IrKS<sub>2</sub> in R3m by r²SCAN → theoretical direct gap E<sub>g</sub>,dir 1.591 eV
LaBaF<sub>5</sub> in P2<sub>1</sub>/m by r2SCAN+rVV10 → modulus of elasticity in shear 30 GPa, Young modulus 79 GPa
C<sub>9</sub>H<sub>5</sub>N in P-1, +1.5% biaxial strain in the (001) plane, other dimensions held by r2SCAN+D3(BJ) (remark: doubtful: a control may not isolate what it is meant to, or may not be quite as described) → hole effective mass m<sub>h</sub>* harmonically averaged over directions 3.206 m₀, strain energy E<sub>s</sub> 0.307 meV/atom, mean in-plane normal stress in the tension-positive convention 0.291 GPa
Sr2Zn4SnSi3 in P-4m2 by r²SCAN → bandgap calculated with spin–orbit coupling (SOC) 0.00 eV
Sb<sub>4</sub>AlN<sub>5</sub> in R3m, on the lattice of In4AlN5 by HSE → density of states within about 0.2 eV of the Fermi energy 0.272 states/eV per atom
AlGaK<sub>2</sub>F<sub>6</sub> in R-3 by r²SCAN → energy above the ground-state hull 119 meV/atom, cohesive energy 4.44 eV atom⁻¹, crystallographic density D<sub>x</sub> 3.15 g/cc
YCo2Zn4 in I4/mmm by r²SCAN → slope of ln(magnetic moment) vs. ln(volume) 0.80, bulk modulus 112 GPa
SmCuGa3 in I4mm by r²SCAN (remark: metallic, and in good metals electrons carry most of the heat) → B/G ratio 1.95, compressional wave velocity 4.49 km/s, shear-wave speed c<sub>s</sub> 2.48 km/s, mean acoustic wave velocity 2.76 km/s, θ<sub>Debye</sub> 314 K, glass limit of κ<sub>lat</sub> 0.77 W/mK
FeCuYRaO<sub>5</sub> in P4mm by r2SCAN+U → crystallographic density D<sub>x</sub> 7.14 g/cc, DFT+SOC formation energy -2.432 eV atom⁻¹
C<sub>12</sub>H<sub>32</sub>Br<sub>2</sub>CoO<sub>10</sub> in P-1 by r2SCAN+rVV10 shifted to the HSE06 gap → index of refraction at 589 nm along a principal axis tilted 36° from b 1.51, principal refractive index at 589 nm (axis inclined 48° to c) 1.54, refractive index for 589 nm light polarised at an angle of 19° to the a-axis 1.56
Zr<sub>3</sub>Sc<sub>3</sub>Si<sub>2</sub>P<sub>4</sub>S<sub>24</sub>Cl in P1, scheme: MBD-FI, parts: chains by HSE06+MBD-FI (on r2SCAN+rVV10's structures) → HSE06+MBD-FI chain binding energy 281 meV/Å
SnZnCu<sub>2</sub>SeS<sub>3</sub> in P1 by r²SCAN → high-frequency dielectric constant 10.1, ionic contribution to the dielectric constant 2.59, refractive index n 3.18, birefringence magnitude 0.070, R (below E<sub>g</sub>) 0.272, electronic polarisability 29.6 Å³ per formula unit